At the r²SCAN+U level, Al3VO6 in C2/m shows an E$_f$ of -3.1 eV per atom.